Simulation summary

With r2SCAN meta-GGA, we obtain for orthorhombic Sc<sub>2</sub>Fe<sub>5</sub>SiB<sub>2</sub> (No. 55) a mean Bader basin volume (Sc) of 9.6 Å³, a mean Bader basin volume (Fe) of 12.2 Å³, a mean Bader basin volume (Si) of 14.3 Å³ and a mean Bader basin volume (B) of 9.6 Å³.
With r2SCAN meta-GGA, we obtain for tetragonal La<sub>2</sub>ZnN<sub>2</sub> (No. 139) a mean Bader basin volume (La) of 20.7 Å³, a mean Bader basin volume (Zn) of 19.4 Å³ and a mean Bader basin volume (N) of 14.7 Å³.